Simulation summary

InGa2CrS6 (C2/c, No. 15) / r2SCAN / modulus of the gallium nuclear quadrupole coupling e²Qq/h 12.7 MHz / highest nuclear quadrupole resonance frequency of gallium 7.24 MHz / EFG Vzz (Cr) -0.48 ×10²¹ V/m² / asymmetry parameter of the electric field gradient at Cr 0.59 / modulus of the chromium nuclear quadrupole coupling e²Qq/h 1.75 MHz / highest nuclear quadrupole resonance frequency of chromium 0.924 MHz
Sn(100)/Ti-terminated PbTiO3(100) (tetragonal perovskite structure) interface / r²SCAN+rVV10 / interfacial separation 2.57 Å
chalcopyrite CuAlSe2 (I-42d), holes / r²SCAN with spin–orbit coupling / Seebeck coefficient α for a doping density of 1e+18/cm³ at 900 K 763 μV/K / Seebeck coefficient α for a doping density of 1e+19/cm³ at 900 K 566 μV/K / Seebeck coefficient α for a doping density of 1e+20/cm³ at 900 K 371 μV/K / Seebeck coefficient α for a doping density of 1e+21/cm³ at 900 K 196 μV/K
pyrite-type GeN2 (Pa-3, No. 205), +1.5% biaxial strain in the (001) plane / PBEsol (remark: without LO-TO splitting) / highest-frequency Γ mode without LO–TO splitting 975 cm^-1
V2TcOs (Fm-3m), (211) surface / r2SCAN / work function Φ 4.14 eV
CoNiSi(110) surface (Pnma, No. 62), 5.9 Å film / HSE06 / work function Φ 4.57 eV
Pt2Si (I4/mmm), (213) surface / r2SCAN / work function Φ 5.17 eV [observed: Pt2Si (I4/mmm): work function = 5.6 eV (approximate mid-value of reported values)]
YAgZn4 (P6/mmm, No. 191) / r2SCAN / EFG Vzz (Y) -2.91 ×10²¹ V/m² / asymmetry parameter of the electric field gradient at Y 0.00 / EFG Vzz (Ag) -2.52 ×10²¹ V/m² / asymmetry parameter of the electric field gradient at Ag 0.00 / EFG Vzz (Zn) 3.98 ×10²¹ V/m² / asymmetry parameter of the electric field gradient at Zn 0.00